DFT results

Calculations on AgNiSn (space group P4/nmm) with DFT (PBEsol) yield a cell volume of 102.6 Å³, a number of atoms in the cell of 6 and a volume per atom of 17.09 Å³.

With DFT (r2SCAN), we obtain for Sr3Ga2P4 (space group C2/c) a cell volume (Z = 4) of 898.9 Å³.

Calculations on MgAgO2 (space group Cmmm) with DFT (PBEsol) yield a cell volume of 187.7 Å³ and a number of atoms in the cell of 16.

With PET-OMat-S (machine-learned potential), we obtain for YScGaN3 (space group P3m1) a cell volume of 71.93 Å³, a number of atoms in the cell of 6 and a volume per atom of 11.99 Å³.

Calculations on PbCu2O2 (space group C2/c) with DFT (LDA) yield a cell volume of 279.0 Å³ and a number of formula units Z of 4.

Calculations on Na2Pb2S3 (space group C2/m) with DFT (PBEsol) yield a cell volume of 395.5 Å³ and a number of atoms in the cell of 14.

Calculations on Co2Rh3Ir4 (space group C2/m) with DFT (r2SCAN) yield a cell volume (18 atoms) of 243.2 Å³.

Calculations on alpha-Sn (space group Fd-3m) with DFT (r2SCAN) yield a cell volume (8 atoms) of 282.9 Å³.

With revPBE, we obtain for rock-salt HgS (space group Fm-3m) a cell volume (Z = 4) of 171.6 Å³.

With DFT (r2SCAN), we obtain for Rb2AgTaO4 (space group P4/mmm) a cell volume of 132.1 Å³ and a number of atoms in the cell of 8.

Calculations on Pb3Hg4Se2Te5 (space group R3m) with DFT (PBEsol) yield a cell volume (hexagonal axes, Z = 3) of 1568 Å³.

Calculations on Y2Ga4ScAlN8 (space group Amm2) with DFT (r2SCAN) yield a cell volume of 420.6 Å³ and a number of formula units Z of 2.

With GFN1-xTB (tight binding), we obtain for In3Al3NP5 (space group P3m1) a cell volume (Z = 1) of 268.0 Å³ and a volume per atom of 22.33 Å³.

Calculations on SnGe3O8 (space group C2/m) with DFT (PBEsol) yield a cell volume of 242.1 Å³ and a number of atoms in the cell of 24.

With DFT (PBEsol), we obtain for TmV17B36 (space group P6/mmm) a cell volume of 423.4 Å³ and a number of atoms in the cell of 54.

With DFT (PBEsol), we obtain for hafnium(IV) nitride (space group I-43d) a cell volume (28 atoms) of 423.0 Å³ and a volume per atom of 15.11 Å³.

With DFT (r2SCAN), we obtain for Ge2Te5 (space group C2/m) a cell volume (14 atoms) of 467.4 Å³ and a volume per atom of 33.39 Å³.

With AM05, we obtain for Hg3Zn5S8 (space group P3m1) a cell volume of 350.4 Å³, a number of formula units Z of 1 and a volume per atom of 21.90 Å³.

With PET-MAD-S 1.6 (machine-learned potential), we obtain for SnSiGe2 (space group R3m) a cell volume (hexagonal axes) of 600.4 Å³ and a number of formula units Z of 6.

Calculations on SrAg2GeS3Se (space group P21) with hybrid DFT (HSE06) yield a cell volume (Z = 2) of 379.6 Å³.

With DFT (LDA), we obtain for Cu2CoAl4 (space group P4/mmm) a cell volume of 92.45 Å³, a number of formula units Z of 1 and a volume per atom of 13.21 Å³.

With r2SCAN+rVV10, we obtain for CsLiTe2 (space group I-42d) a cell volume of 645.6 Å³ and a number of formula units Z of 4.

With DFT (r2SCAN), we obtain for TlCu2TaS4 (space group Ama2) a cell volume (32 atoms) of 753.3 Å³.

With MACE-MPA-0 (machine-learned potential), we obtain for PbNbO3 (space group Pm-3m) a cell volume of 69.75 Å³, a number of atoms in the cell of 5 and a volume per atom of 13.95 Å³.

Calculations on α-Ti (space group P63/mmc) with PET-MAD-S 1.6 (machine-learned potential) yield a cell volume (2 atoms) of 34.89 Å³.

With DFT (r2SCAN), we obtain for MgInF3 (space group Pm-3m) a cell volume (Z = 1) of 67.55 Å³.

With DFT (r2SCAN), we obtain for strontium orthostannate (space group Cmce) a cell volume (Z = 4) of 416.1 Å³.

Calculations on ScAl3N4 (space group Pm-3m) with DFT (r2SCAN) yield a cell volume (8 atoms) of 73.76 Å³.

With DFT (r2SCAN), we obtain for RaMgSbH (space group P3m1) a cell volume of 109.6 Å³, a number of atoms in the cell of 4 and a volume per atom of 27.40 Å³.

Calculations on Cu8Al (space group I4/mmm) with DFT (PBEsol) yield a cell volume of 208.9 Å³ and a number of formula units Z of 2.

Calculations on Ca2LaCuSe4 (space group Cmmm) with DFT (PBEsol) yield a cell volume (16 atoms) of 388.1 Å³.

With r2SCAN+D3(BJ), we obtain for Ta2HfSi3C6 (space group P3m1) a cell volume of 148.6 Å³, a number of formula units Z of 1 and a volume per atom of 12.39 Å³.